Calculated properties

Compound, Symmetry, Functional, Result
ordered Sr0.5Ca0.5PdZn, "P-3m1, No. 164", r2SCAN, V_zz(Zn) 7.19 ×10²¹ V/m²; Zn-site field-gradient asymmetry parameter 0.00; absolute value of eQV_zz/h at the zinc nucleus 21.2 MHz; max. NQR freq. (Zn) 6.36 MHz
SrCu2Sb2O4Se2, "I4/mmm, No. 139", r²SCAN+rVV10, V_zz(Sr) -11.8 ×10²¹ V/m²; Sr-site field-gradient asymmetry parameter 0.00; absolute value of eQV_zz/h at the strontium nucleus 87.2 MHz; max. NQR freq. (Sr) 14.5 MHz; V_zz(Cu) 3.05 ×10²¹ V/m²; Cu-site field-gradient asymmetry parameter 0.00
FePd2Pt2, "I4/mmm, No. 139", r2SCAN, V_zz(Fe) 1.33 ×10²¹ V/m²; Fe-site field-gradient asymmetry parameter 0.00; V_zz(Pd) -2.30 ×10²¹ V/m²; Pd-site field-gradient asymmetry parameter 0.00; absolute value of eQV_zz/h at the palladium nucleus 36.6 MHz; max. NQR freq. (Pd) 11.0 MHz
ScZrV2Sb2, "I4mm, No. 107", r2SCAN, V_zz(Sc) -1.86 ×10²¹ V/m²; Sc-site field-gradient asymmetry parameter 0.00; absolute value of eQV_zz/h at the scandium nucleus 9.90 MHz; max. NQR freq. (Sc) 2.12 MHz; V_zz(Zr) -4.99 ×10²¹ V/m²; Zr-site field-gradient asymmetry parameter 0.00
Au3GaSn, "P21/m, No. 11", r2SCAN, V_zz(Ga) 6.27 ×10²¹ V/m²; Ga-site field-gradient asymmetry parameter 0.03; absolute value of eQV_zz/h at the gallium nucleus 25.9 MHz; max. NQR freq. (Ga) 13.0 MHz; V_zz(Sn) 4.85 ×10²¹ V/m²; Sn-site field-gradient asymmetry parameter 0.60
C6H4BrNO, "P21/c, No. 14", r²SCAN+rVV10, V_zz(O) -18.4 ×10²¹ V/m²; O-site field-gradient asymmetry parameter 0.42; absolute value of eQV_zz/h at the oxygen nucleus 11.4 MHz; max. NQR freq. (O) 3.30 MHz; V_zz(N) -9.56 ×10²¹ V/m²; N-site field-gradient asymmetry parameter 0.22
Cd2GeP4, "Pnma, No. 62", r2SCAN, V_zz(Cd) 11.4 ×10²¹ V/m²; Cd-site field-gradient asymmetry parameter 0.06; V_zz(Ge) -2.28 ×10²¹ V/m²; Ge-site field-gradient asymmetry parameter 0.38; absolute value of eQV_zz/h at the germanium nucleus 10.8 MHz; max. NQR freq. (Ge) 1.78 MHz
CrRh5Ir2, "I4/mmm, No. 139", r2SCAN, V_zz(Cr) -0.05 ×10²¹ V/m²; Cr-site field-gradient asymmetry parameter 0.00
Rb3Y2PuTe6, C2/m, r²SCAN+rVV10, V_zz(Y) 0.37 ×10²¹ V/m²; Y-site field-gradient asymmetry parameter 0.17
Ag2In, Cmcm, r2SCAN, V_zz(Ag) 0.93 ×10²¹ V/m²; Ag-site field-gradient asymmetry parameter 0.01; V_zz(In) 3.38 ×10²¹ V/m²; In-site field-gradient asymmetry parameter 0.98; absolute value of eQV_zz/h at the indium nucleus 63.0 MHz; max. NQR freq. (In) 9.63 MHz
CaPdF4, "I4/mcm, No. 140", r2SCAN, V_zz(Ca) 2.14 ×10²¹ V/m²; Ca-site field-gradient asymmetry parameter 0.00; absolute value of eQV_zz/h at the calcium nucleus 2.11 MHz; max. NQR freq. (Ca) 0.453 MHz; V_zz(F) 12.6 ×10²¹ V/m²; F-site field-gradient asymmetry parameter 0.32
FrInTe, "Cmcm, No. 63", r²SCAN+rVV10, V_zz(Te) -25.8 ×10²¹ V/m²; Te-site field-gradient asymmetry parameter 0.44
RbCd2InBr6, "C2/c, No. 15", r²SCAN+rVV10, V_zz(In) -2.07 ×10²¹ V/m²; In-site field-gradient asymmetry parameter 0.01; absolute value of eQV_zz/h at the indium nucleus 38.6 MHz; max. NQR freq. (In) 6.43 MHz
ordered MgTe0.5Se0.5, "R-3m, No. 166", r2SCAN, V_zz(Mg) 0.015 ×10²¹ V/m²; Mg-site field-gradient asymmetry parameter 0.00; absolute value of eQV_zz/h at the magnesium nucleus 0.074 MHz; max. NQR freq. (Mg) 0.022 MHz; V_zz(Te) 7.47 ×10²¹ V/m²; Te-site field-gradient asymmetry parameter 0.00
Y2InGe2, "Cmmm, No. 65", r2SCAN, V_zz(Y) 4.07 ×10²¹ V/m²; Y-site field-gradient asymmetry parameter 0.60; V_zz(In) 6.13 ×10²¹ V/m²; In-site field-gradient asymmetry parameter 0.45; absolute value of eQV_zz/h at the indium nucleus 114 MHz; max. NQR freq. (In) 18.8 MHz
Zr2Pd2Zn, "P4/mbm, No. 127", r2SCAN, V_zz(Zr) -5.48 ×10²¹ V/m²; Zr-site field-gradient asymmetry parameter 0.39; absolute value of eQV_zz/h at the zirconium nucleus 23.3 MHz; max. NQR freq. (Zr) 6.80 MHz; V_zz(Pd) 10.4 ×10²¹ V/m²; Pd-site field-gradient asymmetry parameter 0.17
Au5Ga2Sn2, "C2/m, No. 12", r2SCAN, V_zz(Ga) -3.93 ×10²¹ V/m²; Ga-site field-gradient asymmetry parameter 0.09; absolute value of eQV_zz/h at the gallium nucleus 16.2 MHz; max. NQR freq. (Ga) 8.13 MHz; V_zz(Sn) 6.16 ×10²¹ V/m²; Sn-site field-gradient asymmetry parameter 0.72
KTl2InBr4, "P2/m, No. 10", r²SCAN+rVV10, V_zz(K) 0.073 ×10²¹ V/m²; K-site field-gradient asymmetry parameter 0.42; absolute value of eQV_zz/h at the potassium nucleus 0.106 MHz; max. NQR freq. (K) 0.054 MHz; V_zz(In) -0.28 ×10²¹ V/m²; In-site field-gradient asymmetry parameter 0.35
Cu3Co(PO4)4, "Pm, No. 6", r²SCAN+U, V_zz(Co) -15.4 ×10²¹ V/m²; Co-site field-gradient asymmetry parameter 0.94; absolute value of eQV_zz/h at the cobalt nucleus 157 MHz; max. NQR freq. (Co) 30.4 MHz
C16H8Cl2N6NiO4, P-1, r²SCAN+rVV10, V_zz(Ni) -7.22 ×10²¹ V/m²; Ni-site field-gradient asymmetry parameter 0.19; absolute value of eQV_zz/h at the nickel nucleus 28.3 MHz; max. NQR freq. (Ni) 14.2 MHz; V_zz(Cl) -9.73 ×10²¹ V/m²; Cl-site field-gradient asymmetry parameter 0.31
Dy3CoGaS7, "P63, No. 173", r2SCAN, V_zz(Co) -9.86 ×10²¹ V/m²; Co-site field-gradient asymmetry parameter 0.30; absolute value of eQV_zz/h at the cobalt nucleus 100 MHz; max. NQR freq. (Co) 21.3 MHz; V_zz(Ga) -0.36 ×10²¹ V/m²; Ga-site field-gradient asymmetry parameter 0.21
Ti3V3Sb2, R32, r2SCAN, V_zz(Ti) -1.09 ×10²¹ V/m²; Ti-site field-gradient asymmetry parameter 0.04; absolute value of eQV_zz/h at the titanium nucleus 6.53 MHz; max. NQR freq. (Ti) 1.40 MHz; V_zz(V) -1.28 ×10²¹ V/m²; V-site field-gradient asymmetry parameter 0.37
Hf4TiIn3, "P4/mmm, No. 123", r2SCAN, V_zz(Ti) -2.12 ×10²¹ V/m²; Ti-site field-gradient asymmetry parameter 0.00; absolute value of eQV_zz/h at the titanium nucleus 12.6 MHz; max. NQR freq. (Ti) 2.71 MHz
Ca3Hf2NbN6, C2/m, r2SCAN, V_zz(Hf) 4.55 ×10²¹ V/m²; Hf-site field-gradient asymmetry parameter 0.05; absolute value of eQV_zz/h at the hafnium nucleus 371 MHz; max. NQR freq. (Hf) 79.4 MHz; V_zz(Nb) 1.00 ×10²¹ V/m²; Nb-site field-gradient asymmetry parameter 0.27
NpCu4Al8, "I4/mmm, No. 139", r2SCAN, V_zz(Cu) -2.47 ×10²¹ V/m²; Cu-site field-gradient asymmetry parameter 0.74; absolute value of eQV_zz/h at the copper nucleus 13.1 MHz; max. NQR freq. (Cu) 7.14 MHz
ScRuIr2B, "P4/mmm, No. 123", r2SCAN, V_zz(Sc) 0.00 ×10²¹ V/m²; Ru-site field-gradient asymmetry parameter 0.00
Ca2ZnBiN, "P4/mmm, No. 123", r2SCAN, V_zz(Ca) -5.06 ×10²¹ V/m²; Ca-site field-gradient asymmetry parameter 0.20; absolute value of eQV_zz/h at the calcium nucleus 5.00 MHz; max. NQR freq. (Ca) 1.07 MHz; V_zz(Zn) -13.4 ×10²¹ V/m²; Zn-site field-gradient asymmetry parameter 0.00
Ag5TeO6, "C2/m, No. 12", r2SCAN, V_zz(Te) -5.88 ×10²¹ V/m²; Te-site field-gradient asymmetry parameter 0.29
NiIrCu2, "P4mm, No. 99", r2SCAN, V_zz(Ni) -0.23 ×10²¹ V/m²; Ni-site field-gradient asymmetry parameter 0.00
Pd5AgAs2, "Immm, No. 71", r2SCAN, V_zz(Ag) 4.41 ×10²¹ V/m²; Ag-site field-gradient asymmetry parameter 0.24; V_zz(As) -11.2 ×10²¹ V/m²; As-site field-gradient asymmetry parameter 0.64; absolute value of eQV_zz/h at the arsenic nucleus 83.8 MHz; max. NQR freq. (As) 44.7 MHz
ScNiRu2B, "P4/mmm, No. 123", r2SCAN, V_zz(B) 0.19 ×10²¹ V/m²; B-site field-gradient asymmetry parameter 0.00; absolute value of eQV_zz/h at the boron nucleus 0.191 MHz; max. NQR freq. (B) 0.096 MHz
LaAuGa3, "I4mm, No. 107", r2SCAN, V_zz(La) 6.28 ×10²¹ V/m²; La-site field-gradient asymmetry parameter 0.00; absolute value of eQV_zz/h at the lanthanum nucleus 31.3 MHz; max. NQR freq. (La) 6.70 MHz